DFT results

DFT-r2SCAN gives CaMg8Ir4 in I4/mmm a ρλ along the worst axis of 22.8 ×10⁻¹⁶ Ω m². r2SCAN+rVV10 predicts that Au2BiSb in Pmmn has a ρλ along the worst axis of 13.3 ×10⁻¹⁶ Ω m². DFT-r2SCAN predicts that Cu2PdSnSe4 in I-42m has a ρλ along the worst axis of 19.4 ×10⁻¹⁶ Ω m². DFT-r2SCAN predicts that TaCrSi in Pnma has a ρλ along the worst axis of 60.1 ×10⁻¹⁶ Ω m². DFT-r2SCAN predicts that MgPd6Zn5 in Cmmm has a ρλ along the worst axis of 16.4 ×10⁻¹⁶ Ω m². DFT-r2SCAN gives Hf2Al3Ge2 in C2/m a ρλ along the worst axis of 29.1 ×10⁻¹⁶ Ω m². DFT-r2SCAN predicts that NiAu2Sn4 in R-3m has a ρλ along the worst axis of 16.6 ×10⁻¹⁶ Ω m². DFT-r2SCAN gives SrPd4As3 in P4/mmm a ρλ along the worst axis of 15.1 ×10⁻¹⁶ Ω m². DFT-r2SCAN gives La8RuRh2Pd in P2/m a ρλ along the worst axis of 28.2 ×10⁻¹⁶ Ω m². DFT-r2SCAN predicts that V2MoMn3 in P4/mmm has a ρλ along the worst axis of 11.4 ×10⁻¹⁶ Ω m² and a spin polarization P of the electric current of 14 %. DFT-r2SCAN gives CuGePSe in R3m a ρλ along the worst axis of 143 ×10⁻¹⁶ Ω m². DFT-r2SCAN gives NiRh6Pd in C2/m a ρλ along the worst axis of 7.36 ×10⁻¹⁶ Ω m² and a spin polarization P of the electric current of -34 %. DFT-r2SCAN gives FeRh6Pt5 in Immm a ρλ along the worst axis of 11.9 ×10⁻¹⁶ Ω m². DFT-r2SCAN predicts that La2CoSi3 in Fmmm has a ρλ along the worst axis of 70.5 ×10⁻¹⁶ Ω m². DFT-r2SCAN gives LaPdCuAu in R3m a ρλ along the worst axis of 37.4 ×10⁻¹⁶ Ω m². r2SCAN+rVV10 gives Co3PtTe8 in C2/m a ρλ along the worst axis of 34.5 ×10⁻¹⁶ Ω m².